First-principles data

Calculations on ScWIr6 (P4/mmm) with r²SCAN (remark: metallic, and in good metals electrons carry most of the heat) yield a K/G of 1.57, a longitudinal wave velocity of 5.48 km s⁻¹, a transverse sound velocity of 3.21 km s⁻¹, a Debye sound velocity v_D of 3.56 km s⁻¹, a Θ_D of 433 K and a minimum lattice thermal conductivity κ_min of 1.1 W/(m K). With r²SCAN+rVV10, we obtain for AgInSeS (I2_12_12_1, no. 24) an atomic volume of 25.8 Å³ per atom. Calculations on a N dopant on an O site in indium gallium zinc oxide (P2/m, no. 10) (an ordered alloy) with HSE06 (remark: N_O(+5) may not be converged; shallow levels aren't counted) yield a max. stable charge state of 5 e. With r²SCAN + SOC, we obtain for electrons in Ag5AuF6 (C2/m) (remark: The undoped crystal's own electrons and holes change the coefficient by 10 μV/K or more up to 10¹⁸ per cm³ at 600 K and up to 10¹⁹ at 900 K, and the second set's often at heavier doping and lower temperature too. Those values hang on the gap, and on giving electrons and holes the same relaxation time. r2SCAN usually makes a gap too narrow. HSE06 gives these bands a gap of 1.76 eV) a thermopower S with 1e+18 carriers/cm³ at 600 K of -557 μV K⁻¹, a thermopower S with 1e+19 carriers/cm³ at 600 K of -423 μV K⁻¹, a thermopower S with 1e+20 carriers/cm³ at 600 K of -229 μV K⁻¹ and a thermopower S with 1e+21 carriers/cm³ at 600 K of -68 μV K⁻¹. Calculations on ordered Cd0.8Hg0.2S (Imm2, no. 44) with HSE06 yield a computed minimum direct energy gap of 1.705 eV. Calculations on Sr2HgI4 (R-3m) with r²SCAN+rVV10 yield a convex hull distance ΔE_hull of 76 meV per atom, an atomisation energy per atom of 3.08 eV per atom, a density of 4.65 g/cc and a formation energy E_f calculated with spin–orbit coupling (SOC) of -1.562 eV per atom. Calculations on SrY(BO3)2 (R-3, no. 148) with r²SCAN yield a real part of the dielectric function at 633 nm of 1.5 and an ε_2 at 633 nm of 1.0. With r²SCAN+rVV10 shifted to the HSE06 gap, we obtain for LiAlTeSe (Cc, no. 9) a static refractive index n(0) of 2.31, an ion-clamped dielectric constant of 5.33, a n(589 nm) of 2.43, an optical birefringence (λ → ∞) of 0.040, a double refraction for 589 nm light of 0.054 and a V_d of 14. With r²SCAN+rVV10 with HSE06 band edges, we obtain for a fcc Au (111) contact to tetragonal CuAlSe2 (101), lattice match 3 (remark: this method failed a lab check: a barrier's change between two metals on one substrate) a Schottky barrier height for electrons of 1.28 eV and a Schottky barrier height for holes of 1.03 eV. With r²SCAN, we obtain for LaY3V4O16 (C222, no. 21) (remark: signs depend on the cell's orientation) a linear electrooptic coefficient r41 (electronic only) of -0.08 pm/V, a linear electrooptic coefficient r52 (electronic only) of -0.07 pm/V and a linear electrooptic coefficient r63 (electronic only) of -0.07 pm/V. With r²SCAN, we obtain for La2Ni4Sb3As (P-4m2, no. 115) a n(Sb 5s) per atom summed over filled states of 1.5, a Sb 5s-band center vs. E_F (occupied states) of -10.10 eV, a n(Sb 5p) per atom summed over filled states of 3.6, a Sb 5p-band center vs. E_F (occupied states) of -3.69 eV, a n(As 4s) per atom summed over filled states of 1.7 and an As 4s-band center vs. E_F (occupied states) of -11.40 eV. With PBEsol, we obtain for lead zirconate titanate 50/50 (Cm, no. 8) (-4.5% biaxial strain in the (010) plane, other dimensions held) a lowest optical-branch frequency at the BZ center (negative for an imaginary mode) of 37.92 1/cm. With PBEsol, we obtain for Fe3GaZn2 (P4/mmm, no. 123) (remark: doubtful: the cell is unstable against strain in DFT) an elastic constant C11 of 134.9 GPa, an elastic constant C12 of 173.4 GPa, an elastic constant C13 of 127.9 GPa, an elastic constant C33 of 284.0 GPa and an elastic constant C44 of 101.9 GPa. Calculations on Sr3Zn3Ge2 (Cmcm, no. 63) with r²SCAN yield a V_zz at the Ge nucleus of 6.10 ×10²¹ V/m², a Ge-site field-gradient asymmetry parameter of 0.09, a size of the Ge NMR quadrupolar coupling C_Q of 28.9 MHz and a Ge NQR frequency ν_NQR (highest line) of 4.81 MHz. Calculations on Rh2Pd (P-3m1, no. 164) with r²SCAN yield an imaginary dielectric function ε_2 (interband only) at 3 eV of 15 and an imaginary dielectric function ε_2 (interband only) at 5 eV of 3.8. Calculations on ZrTiSnS6 (P3m1) with r²SCAN+D3(BJ) yield a direction-averaged hole mass m_h (harmonic mean) of 0.919 m_e.